Computed values

Within DFT-r2SCAN, LaAg3Au (space group P21/m) is found to have an interband imaginary permittivity ε″ at 0.5 eV of 74, an interband imaginary permittivity ε″ at 0.75 eV of 52, an interband imaginary permittivity ε″ at 1 eV of 36, an interband imaginary permittivity ε″ at 1.25 eV of 27, an interband imaginary permittivity ε″ at 1.5 eV of 21 and an interband imaginary permittivity ε″ at 2 eV of 13. Within DFT-r2SCAN, Ca8PtSn2 (space group #12) is found to have an interband imaginary permittivity ε″ at 3 eV of 8.1 and an interband imaginary permittivity ε″ at 5 eV of 4.2. Within DFT-r2SCAN, Zn2GaAl2 (space group C2/m) is found to have an interband imaginary permittivity ε″ at 0.5 eV of 157, an interband imaginary permittivity ε″ at 0.75 eV of 112, an interband imaginary permittivity ε″ at 1 eV of 76, an interband imaginary permittivity ε″ at 1.25 eV of 47, an interband imaginary permittivity ε″ at 1.5 eV of 31 and an interband imaginary permittivity ε″ at 2 eV of 22. Within DFT-r2SCAN, Nb7Ga3 (space group #12) is found to have an interband imaginary permittivity ε″ at 3 eV of 20 and an interband imaginary permittivity ε″ at 5 eV of 11. Ni5AlAs2 (space group #71) was studied in DFT-r2SCAN, where its interband imaginary permittivity ε″ at 3 eV equals 9.7 and its interband imaginary permittivity ε″ at 5 eV equals 9.4. Within DFT-r2SCAN, YIn2Ga (space group #123) is found to have an interband imaginary permittivity ε″ at 0.5 eV of 37, an interband imaginary permittivity ε″ at 0.75 eV of 22, an interband imaginary permittivity ε″ at 1 eV of 38, an interband imaginary permittivity ε″ at 1.25 eV of 37, an interband imaginary permittivity ε″ at 1.5 eV of 37 and an interband imaginary permittivity ε″ at 2 eV of 29. Y6PdTe5 (space group #12) was studied in r2SCAN+rVV10, where its interband imaginary permittivity ε″ at 3 eV equals 5.6 and its interband imaginary permittivity ε″ at 5 eV equals 9.0. LaMg2Zn2In2 (space group #166) was studied in DFT-r2SCAN, where its interband imaginary permittivity ε″ at 0.5 eV equals 22, its interband imaginary permittivity ε″ at 0.75 eV equals 21, its interband imaginary permittivity ε″ at 1 eV equals 28, its interband imaginary permittivity ε″ at 1.25 eV equals 27, its interband imaginary permittivity ε″ at 1.5 eV equals 24 and its interband imaginary permittivity ε″ at 2 eV equals 28. La3Cu4Ga4 (space group #71) was studied in DFT-r2SCAN, where its interband imaginary permittivity ε″ at 0.5 eV equals 73, its interband imaginary permittivity ε″ at 0.75 eV equals 47, its interband imaginary permittivity ε″ at 1 eV equals 37, its interband imaginary permittivity ε″ at 1.25 eV equals 25, its interband imaginary permittivity ε″ at 1.5 eV equals 16 and its interband imaginary permittivity ε″ at 2 eV equals 9.5. Within DFT-r2SCAN, FeCoSi (space group #189) is found to have an interband imaginary permittivity ε″ at 0.5 eV of 30, an interband imaginary permittivity ε″ at 0.75 eV of 34, an interband imaginary permittivity ε″ at 1 eV of 45, an interband imaginary permittivity ε″ at 1.25 eV of 47, an interband imaginary permittivity ε″ at 1.5 eV of 34 and an interband imaginary permittivity ε″ at 2 eV of 22. Within DFT-r2SCAN, Co3Pt (space group C2/m) is found to have an interband imaginary permittivity ε″ at 0.5 eV of 84, an interband imaginary permittivity ε″ at 0.75 eV of 63, an interband imaginary permittivity ε″ at 1 eV of 45, an interband imaginary permittivity ε″ at 1.25 eV of 37, an interband imaginary permittivity ε″ at 1.5 eV of 30 and an interband imaginary permittivity ε″ at 2 eV of 22. Cs5Hg19 (space group #87) was studied in DFT-r2SCAN, where its interband imaginary permittivity ε″ at 0.5 eV equals 37, its interband imaginary permittivity ε″ at 0.75 eV equals 16, its interband imaginary permittivity ε″ at 1 eV equals 8.7, its interband imaginary permittivity ε″ at 1.25 eV equals 9.8, its interband imaginary permittivity ε″ at 1.5 eV equals 12 and its interband imaginary permittivity ε″ at 2 eV equals 10. Within DFT-r2SCAN, Mo2Pd6Pt (space group #12) is found to have an interband imaginary permittivity ε″ at 0.5 eV of 124, an interband imaginary permittivity ε″ at 0.75 eV of 85, an interband imaginary permittivity ε″ at 1 eV of 63, an interband imaginary permittivity ε″ at 1.25 eV of 51, an interband imaginary permittivity ε″ at 1.5 eV of 43 and an interband imaginary permittivity ε″ at 2 eV of 40. Within DFT-r2SCAN, Cu5Ga2Al (space group #139) is found to have an interband imaginary permittivity ε″ at 3 eV of 12 and an interband imaginary permittivity ε″ at 5 eV of 9.0. Within DFT-r2SCAN, Y2IrSn (space group #123) is found to have an interband imaginary permittivity ε″ at 3 eV of 14 and an interband imaginary permittivity ε″ at 5 eV of 10. Within DFT-r2SCAN, Rb2Au3Tl (space group #51) is found to have an interband imaginary permittivity ε″ at 3 eV of 6.7 and an interband imaginary permittivity ε″ at 5 eV of 3.3. TaZn (space group P4/mmm) was studied in DFT-r2SCAN, where its interband imaginary permittivity ε″ at 3 eV equals 20 and its interband imaginary permittivity ε″ at 5 eV equals 11. Within DFT-r2SCAN, Nb6RhGa (space group #200) is found to have an interband imaginary permittivity ε″ at 0.5 eV of 114, an interband imaginary permittivity ε″ at 0.75 eV of 61, an interband imaginary permittivity ε″ at 1 eV of 70, an interband imaginary permittivity ε″ at 1.25 eV of 65, an interband imaginary permittivity ε″ at 1.5 eV of 53 and an interband imaginary permittivity ε″ at 2 eV of 32. Sr3InO (space group #194) was studied in r2SCAN+rVV10, where its interband imaginary permittivity ε″ at 0.5 eV equals 20, its interband imaginary permittivity ε″ at 0.75 eV equals 16, its interband imaginary permittivity ε″ at 1 eV equals 8.9, its interband imaginary permittivity ε″ at 1.25 eV equals 5.8, its interband imaginary permittivity ε″ at 1.5 eV equals 9.1 and its interband imaginary permittivity ε″ at 2 eV equals 17. YPdAgAu (space group #216) was studied in DFT-r2SCAN, where its interband imaginary permittivity ε″ at 3 eV equals 7.5 and its interband imaginary permittivity ε″ at 5 eV equals 8.0. PaAgSbN (space group #129) was studied in DFT-r2SCAN, where its interband imaginary permittivity ε″ at 0.5 eV equals 8.9, its interband imaginary permittivity ε″ at 0.75 eV equals 7.3, its interband imaginary permittivity ε″ at 1 eV equals 15, its interband imaginary permittivity ε″ at 1.25 eV equals 24, its interband imaginary permittivity ε″ at 1.5 eV equals 24 and its interband imaginary permittivity ε″ at 2 eV equals 24. LiSrGe2 (space group Pnma) was studied in DFT-r2SCAN, where its interband imaginary permittivity ε″ at 3 eV equals 13 and its interband imaginary permittivity ε″ at 5 eV equals 7.5. Within DFT-r2SCAN, Zr2Au (space group #12) is found to have an interband imaginary permittivity ε″ at 3 eV of 15 and an interband imaginary permittivity ε″ at 5 eV of 7.4. Within DFT-r2SCAN, YZrRu2 (space group #123) is found to have an interband imaginary permittivity ε″ at 0.5 eV of 21, an interband imaginary permittivity ε″ at 0.75 eV of 17, an interband imaginary permittivity ε″ at 1 eV of 9.3, an interband imaginary permittivity ε″ at 1.25 eV of 18, an interband imaginary permittivity ε″ at 1.5 eV of 23 and an interband imaginary permittivity ε″ at 2 eV of 17.